Simulation summary

formula, space group, theory, remark, result
rhombohedral MgS, "R3m, #160", hybrid DFT (HSE06), -, unit cell volume (hexagonal axes) 408.5 Å³; number of atoms in the cell 18
rhombohedral La₄Sc, "R3̄m, #166", HSE03, -, "unit-cell volume (hexagonal axes, Z = 3) 533.0 Å³; volume per atom 35.53 Å³"
hexagonal SrAgSb, "P6̄m2, #187", DFT (PBEsol), -, volume of the unit cell (Z = 3) 248.4 Å³; volume per atom 27.60 Å³
monoclinic GaAlAs₂, "Cm, #8", HISS, -, cell volume (16 atoms) 360.9 Å³
tetragonal InAlSb₂, "P4/mmm, #123", DFT (r2SCAN), doubtful: it relaxed to a cell whose proportions differ from the given one's by over 8%, unit cell volume 101.6 Å³; number of formula units Z 1
orthorhombic WRuNi₂, "Cmmm, #65", SevenNet-l3i5 (machine-learned potential), -, cell volume (Z = 2) 103.1 Å³
Y3CuSe6, P-1, DFT (PBEsol), -, cell volume V 240.5 Å³; number of formula units Z 1; volume per atom 24.05 Å³
trigonal Li₂CdS₂, "P3̄m1, #164", DFT (r2SCAN), -, volume of the unit cell (5 atoms) 86.60 Å³